Computed values

| crystal | symmetry | system | theory | result |
|---|---|---|---|---|
| AgHg$_2$AlS$_4$ | I-42m, no. 121 | La substitutional on Hg, Δμ at the growth limit of lowest defect ΔH$_f$ | r2SCAN with HSE06 band edges | formation energy with Fermi level at valence band top (charge +1) -0.02 eV; formation energy with Fermi level at valence band top (charge 0) 1.53 eV |
| Ga3AlN4 | Pm | N on Al's site, in the growth that favours it most | r2SCAN with HSE06 band edges | formation energy with Fermi level at valence band top (charge +2) 6.44 eV; formation energy with Fermi level at valence band top (charge +1) 7.07 eV; formation energy with Fermi level at valence band top (charge 0) 9.06 eV; formation energy with Fermi level at valence band top (charge -1) 11.21 eV; formation energy with Fermi level at valence band top (charge -2) 14.70 eV |